With PBEsol+DMFT at 600 K with a fixed double counting, we obtain for tetragonal GaTcV (P4/mmm, #123) (double counting: fixed, bands: pbesol, kelvin: 600) a magnetic-ion contribution to the states at the poorer edge of the DMFT gap (0 if there is no gap or a wide band sets it) of 0.00 % and an electronic heat capacity coefficient by DMFT of 11.49 mJ/(mol K²).
Calculations on cubic AlZnCuPd (F-43m, #216) with r2SCAN meta-GGA yield an E above hull of 54 meV per atom, a cohesive energy per atom of 3.73 eV per atom, a density of states at the Fermi energy of 0.26 per eV per atom, a bare Sommerfeld coefficient of 2.44 mJ/(mol K²) and a calculated density of 8.10 g/cm^3.
Calculations on tetragonal BiCaSrF2 (I4mm, #107) with r2SCAN meta-GGA yield an E above hull of 13 meV per atom, a cohesive energy per atom of 4.52 eV per atom, a density of states at the Fermi energy of 0.13 per eV per atom, a bare Sommerfeld coefficient of 1.55 mJ/(mol K²), a calculated density of 5.66 g/cm^3 and a formation energy per atom including spin-orbit coupling of -2.944 eV per atom.
With r2SCAN meta-GGA, we obtain for MgRhZn4 (F-43m) an E above hull of 66 meV per atom, a cohesive energy per atom of 2.45 eV per atom, a density of states at the Fermi energy of 0.35 per eV per atom, a bare Sommerfeld coefficient of 4.98 mJ/(mol K²) and a calculated density of 7.58 g/cm^3.